## MgPdSn in Pnma
DFT (r2SCAN) results
colour CIELAB (L*): 81
colour CIELAB (a*): 5
colour CIELAB (b*): 11
colour CIELAB (C*): 12

## Zn$_5$SeS$_4$ in P3m1, at a temperature of 600 K
DFT (r2SCAN) results
lattice thermal conductivity: 8.2 W/(m K)
isotopically pure lattice thermal conductivity: 8.4 W/(m K)
lattice thermal conductivity in 100 nm grains: 4.0 W/(m K)
lattice thermal diffusivity: 4.1 mm²/s
isochoric heat capacity: 2.00 MJ/(m³ K)
heat capacity weighted anharmonic linewidth percent of frequency: 4.1

## NbWSi in Pnma, (210) slab
DFT (r2SCAN) results
surface energy: 2.2 J/m2

## BaCuF$_4$ in Cmc2$_1$
hybrid DFT (HSE06) results
computed band gap: 4.4 eV

## ScCoB in Pnma
DFT (r2SCAN) results
resistivity times mean free path along worst axis: 133 ×10⁻¹⁶ Ω m²

## ScMn$_6$AlGe$_5$ in P-6m2
DFT (r2SCAN) results
formation energy: -0.3 eV/atom

## Sr5Ta4O15 in P-3m1, (01-12) surface
DFT (r2SCAN) results
surface energy: 1.1 J/m2

## C$_{12}$H$_{15}$CuN$_3$O$_5$ in P-1
r²SCAN+rVV10 results
energy above hull: 187 meV/atom
cohesive energy: 4.80 eV/atom
density: 1.57 g/cm³

## HfRu$_2$Zn in P4/mmm
DFT (r2SCAN) results
volume: 15 Å³/atom

## Mg$_6$ZrBi in Amm2
DFT (r2SCAN) results
colour CIELAB (L*): 83
colour CIELAB (a*): 2
colour CIELAB (b*): -1
colour CIELAB (C*): 2

## Sc$_6$WO$_{12}$ in R-3, substitutional N on the O site, 18f site at (0.02, 0.18, 0.88), most favorable growth conditions for the defect
r²SCAN with HSE06 band edges results
remark: further charges may be stable
formation energy with Fermi level at valence band top (charge +3): -2.37 eV
formation energy with Fermi level at valence band top (charge +2): -0.39 eV
formation energy with Fermi level at valence band top (charge +1): 1.53 eV
formation energy with Fermi level at valence band top (charge 0): 2.90 eV
formation energy with Fermi level at valence band top (charge -1): 4.29 eV

## AsS2 in P21, F on S's site, site 2a at 0.32 0.51 0.44, in the growth that favours it most
r²SCAN+rVV10 with HSE06 band edges results
remark: further charges may be stable
formation energy with Fermi level at valence band top (charge +1): 0.08 eV
formation energy with Fermi level at valence band top (charge 0): 1.39 eV
formation energy with Fermi level at valence band top (charge -1): 2.64 eV

## SiSe$_2$ in I-42d
r²SCAN+rVV10 results
highest phonon frequency: 495 cm-1
highest longitudinal phonon frequency at gamma: 467 cm-1
mean phonon frequency: 219 cm-1
Debye temperature of the mean phonon frequency: 420 K
widest phonon gap: 115 cm-1
zero point energy: 40.7 meV/atom

## cooperite (PtS)
r²SCAN+SOC results
computed band gap: 0.6 eV
measured: optical gap 0.8 eV (300 K, direct)

## Li$_2$SnGeAs$_2$ in P1
DFT-PBEsol results
density of states within about 0.2 eV of the Fermi level: 0.279 states/eV per atom

## NbPd$_2$Al in P4/mmm
AM05 results
formation energy: -0.6 eV/atom

## Ra$_3$CdTa$_2$O$_9$ in P-3m1
DFT (r2SCAN) results
field gradient Vzz (Cd): -2.05 ×10²¹ V/m²
field gradient's asymmetry (Cd): 0.00
field gradient Vzz (Ta): 4.20 ×10²¹ V/m²
field gradient's asymmetry (Ta): 0.00
quadrupole coupling size (Ta): 322 MHz
highest NQR line (Ta): 68.9 MHz

## Hf2CBi in P63/mmc
DFT (r2SCAN) results
interband ε2 (0.5 eV): 38
interband ε2 (0.75 eV): 34
interband ε2 (1 eV): 25
interband ε2 (1.25 eV): 23
interband ε2 (1.5 eV): 22
interband ε2 (2 eV): 15

## Lu(IO3)3 in P21/c
DFT (r2SCAN) results
energy above hull: 0.0 meV/atom
cohesive energy: 3.63 eV/atom
density: 5.88 g/cm³
formation energy with spin-orbit coupling: -1.019 eV/atom
measured: Lu(IO3)3 (phase not stated): density 6.12 g/cm³ (calculated X-ray density), formation enthalpy -1339 kJ/mol (298.15 K)

## HoAgSe$_2$ in I4$_1$md
DFT (r2SCAN) results
density: 7.33 g/cm³
measured: density 7.42 g/cm³ (tetragonal, AgYbS2 type, X-ray)

## GaPSeS$_3$ in P1, substitutional N on the Se site, in the growth regime where the defect forms most readily
r²SCAN with HSE06 band edges results
remark: further charges may be stable
formation energy with Fermi level at valence band top (charge +1): 2.80 eV
formation energy with Fermi level at valence band top (charge 0): 2.57 eV
formation energy with Fermi level at valence band top (charge -1): 3.40 eV

## RbAgGe$_2$ in P4/mmm
AM05 results
formation energy: 0.4 eV/atom

## BaSiO$_3$ in C2/c
DFT (r2SCAN) results
bulk over shear modulus: 2.05
longitudinal sound speed: 5.24 km/s
transverse sound speed: 2.85 km/s
mean sound speed: 3.18 km/s
Debye temperature: 367 K
minimum lattice thermal conductivity: 0.92 W/(m K)

## AgIn$_5$O$_8$ in F-43m
DFT (r2SCAN) results
bulk modulus: 142 GPa

## HfGe/Ge(100) metal-semiconductor junction
DFT (r2SCAN) results
interface energy: 1.41 J/m²

## α-LiN$_3$, (010) slab, 8.2 Å thick film
HISS results
computed band gap: 5.7 eV

## Pt2Mo-type MoNi$_2$, (001) biaxial strain, ε = -1.5%
PET-OMAD-S (machine-learned potential) results
lowest optical phonon at the zone centre (negative if imaginary): 179.9 cm⁻¹

## monoclinic SrNb$_2$O$_6$
r²SCANh, of the electrons alone, at long wavelengths results
birefringence: 0.149
refractive index: 2.111

## Pd$_{17}$Se$_{15}$ in Pm-3m
DFT (r2SCAN) results
shear modulus: 34.4 GPa
Young's modulus: 93.3 GPa
Poisson ratio: 0.36
density: 8.13 g/cm³
hydrostatic bulk modulus: 109 GPa
universal anisotropy index: 0.06
measured: density 8.34 g/cm³ (X-ray density, X-ray diffraction)

## VBO$_4$ in P2$_1$
DFT (r2SCAN) results
magnetic moment: 0.0 μB/atom

## Zr$_2$Ni/c-BN(001) metal-semiconductor junction
r²SCAN with HSE06 band edges results
remark: this method failed its lab check
electron barrier: 3.46 eV
hole barrier: 2.33 eV

## Gd$_3$RuO$_7$ in Cmc2$_1$
hybrid DFT (HSE06) results
computed least direct gap: 2.40 eV
computed band gap with spin-orbit coupling: 2.08 eV